First-principles data

| Formula | Symmetry | Method | Result |
|---|---|---|---|
| SrNb2O6 | Pbam | r2SCAN | cell volume 240.7 Å³; number of formula units Z 2 |
| ScZr<sub>2</sub>Bi | P4<sub>2</sub>/mmc, no. 131 | r2SCAN | unit cell volume 185.4 Å³; number of formula units Z 2 |